First-principles data

With r²SCAN, we obtain for Y6NbO12 (space group R-3) a unit-cell volume (hexagonal axes) of 771.6 Å³ and a number of atoms in the cell of 57.

Calculations on GaCa2CuTe4 (space group I-42m) with MACE-MPA-0 (machine-learned potential) yield a conventional cell volume (Z = 2) of 581.9 Å³ and a volume per atom of 36.37 Å³.

With PET-OMAD-S (machine-learned potential), we obtain for trigonal BaSi2 (space group P-3m1) a cell volume V of 73.73 Å³ and a number of formula units Z of 1.

Calculations on InGdS2 (space group R-3m) with PET-OMat-S (machine-learned potential) yield a unit-cell volume (hexagonal axes, 12 atoms) of 319.1 Å³.

Calculations on CoNb2 (space group I4/mcm) with r²SCAN yield a unit cell volume of 184.8 Å³, a number of atoms in the cell of 12 and a volume per atom of 15.40 Å³.

Calculations on cubic BaZrO3 (space group Pm-3m) with PBEsol yield a cell volume (Z = 1) of 73.59 Å³.

With HSE06, we obtain for Ag2Pd (space group P-3m1) a unit-cell volume of 49.87 Å³ and a number of formula units Z of 1.

With r2SCAN+rVV10, we obtain for Ge5Nb12SiTe24 (space group P-1) a unit-cell volume of 1113 Å³ and a number of atoms in the cell of 42.

Calculations on VHf3S8 (space group P2/m) with PBE+D3(BJ) yield a cell volume V (Z = 1) of 244.6 Å³.

With r2SCAN+rVV10, we obtain for SmLa2Si2 (space group P4/mbm) a unit cell volume (10 atoms) of 272.2 Å³.

With PBE, we obtain for NiDyGe (space group Pnma) a cell volume V of 212.8 Å³, a number of formula units Z of 4 and a volume per atom of 17.73 Å³.

Calculations on EuRbS2 (space group R-3m) with PET-OMat-S (machine-learned potential) yield a volume of the conventional unit cell (hexagonal axes) of 353.9 Å³ and a number of formula units Z of 3.

With r²SCAN, we obtain for WIrPt (space group Pnma) a unit cell volume (12 atoms) of 179.3 Å³ and a volume per atom of 14.94 Å³.

With r²SCAN, we obtain for ZnAgMg (space group Immm) a unit cell volume (12 atoms) of 206.6 Å³ and a volume per atom of 17.22 Å³.

With PBEsol, we obtain for RuV2 (space group P-3m1) a conventional cell volume (3 atoms) of 38.99 Å³ and a volume per atom of 13.00 Å³.

With MACE-MPA-0 (machine-learned potential), we obtain for IrS2 (space group Pnnm) a unit cell volume of 99.88 Å³, a number of atoms in the cell of 6 and a volume per atom of 16.65 Å³.

With PET-OMat-S (machine-learned potential), we obtain for L12 NiFe3 a volume of the unit cell of 41.79 Å³, a number of formula units Z of 1 and a volume per atom of 10.45 Å³.

With r²SCAN, we obtain for OsTaBa2O6 (space group P4/mmm) a cell volume V of 134.9 Å³ and a number of atoms in the cell of 10.

Calculations on PdMgNa2H6 (space group Fm-3m) with r²SCAN yield a cell volume (Z = 4) of 415.2 Å³.

Calculations on CuTiZr2 (space group P4/mmm) with PBEsol yield a cell volume V of 72.45 Å³ and a number of formula units Z of 1.

With r2SCAN+U, we obtain for BaCuO2 (space group P4/mmm) a cell volume of 60.56 Å³, a number of atoms in the cell of 4 and a volume per atom of 15.14 Å³.

Calculations on Mg4Li2O5 (space group P-3m1) with HSE06 yield a cell volume V of 97.46 Å³, a number of atoms in the cell of 11 and a volume per atom of 8.860 Å³.

Calculations on SnRbF3 (space group P63mc) with PBEsol yield a volume of the unit cell (10 atoms) of 281.5 Å³.

Calculations on LaMg9Al3 (space group C2/m) with r²SCAN yield a unit cell volume (26 atoms) of 573.8 Å³ and a volume per atom of 22.07 Å³.

Calculations on GaInP2 (space group Pmn21) with r²SCAN yield a volume of the conventional unit cell (8 atoms) of 182.9 Å³ and a volume per atom of 22.86 Å³.

With PBEsol, we obtain for SnGe2S3 (space group Immm) a unit cell volume of 247.2 Å³ and a number of formula units Z of 2.

Calculations on AuZrGe2 (space group P4/mmm) with PET-OMAD-S (machine-learned potential) yield a unit-cell volume (Z = 1) of 69.52 Å³ and a volume per atom of 17.38 Å³.

With PBEsol, we obtain for ZrSn2GeO8 (space group I-4) a cell volume of 261.3 Å³, a number of atoms in the cell of 24 and a volume per atom of 10.89 Å³.

With MACE-MPA-0 (machine-learned potential), we obtain for NiPtW (space group I4mm) a unit-cell volume of 84.57 Å³ and a number of atoms in the cell of 6.

Calculations on CaBa4Te5 (space group R-3m) with HSE06 yield a unit cell volume (hexagonal axes, 30 atoms) of 1238 Å³ and a volume per atom of 41.28 Å³.

With r²SCAN, we obtain for Eu2O2I (space group P-3m1) a conventional cell volume (5 atoms) of 109.5 Å³.

With MACE-MPA-0 (machine-learned potential), we obtain for AlZr3N (space group Cmcm) a unit cell volume (Z = 4) of 346.1 Å³.